| formula | space group | theory | result |
|---|---|---|---|
| Sn₃SiGe | Pm | PBEsol | volume of the conventional unit cell 581.5 Å³; number of formula units Z 4 |
| C₉H₁₃ClNO₂P | P1̄ | r2SCAN+rVV10 | cell volume V 533.5 Å³; number of atoms in the cell 54 |
| Ba₇BiRu₁₆O₄₈ | P31m | r2SCAN | volume of the unit cell (72 atoms) 1061 Å³; volume per atom 14.73 Å³ |
| BiSbS₃ | Immm | r2SCAN | unit-cell volume (20 atoms) 508.1 Å³ |
| W₂Nb₂CN | P3m1 | BEEF-vdW | conventional cell volume 79.61 Å³; number of atoms in the cell 6; volume per atom 13.27 Å³ |
| Y₂Sc₂AlN₅ | R3m | SevenNet-l3i5 (machine-learned potential) | conventional cell volume (hexagonal axes, Z = 3) 366.5 Å³ |
| NaAlSiO4 | I-4 | r2SCAN | conventional cell volume (Z = 2) 184.1 Å³ |
| Ga4NP3 | R3m | GFN1-xTB (tight binding) | unit cell volume (hexagonal axes, 24 atoms) 487.2 Å³ |
| CuSiAsTe | R3m | r2SCAN+rVV10 | unit-cell volume (hexagonal axes, Z = 3) 277.6 Å³ |
| TlBaLaSc₂S₆ | Cc | r2SCAN | conventional cell volume 1089 Å³; number of atoms in the cell 44 |
| CuSi₂P₃ | Cc | r2SCAN+rVV10 | cell volume (24 atoms) 425.0 Å³ |
| YMnAl | Pnma | r2SCAN | volume of the conventional unit cell 256.2 Å³; number of formula units Z 4; volume per atom 21.35 Å³ |
| MgLaYAl | F-43m | HSE06 | volume of the unit cell 430.5 Å³; number of formula units Z 4 |
| Ag2Y | Fd-3m | r2SCAN | volume of the conventional unit cell 513.1 Å³; number of formula units Z 8; volume per atom 21.38 Å³ |
| Cu2ZnIn2S5 | Cm | r2SCAN | unit cell volume (Z = 2) 417.8 Å³; volume per atom 20.89 Å³ |
| Cu₂Ni₂Al₅Si₃ | Fmm2 | r2SCAN | unit cell volume (48 atoms) 691.3 Å³ |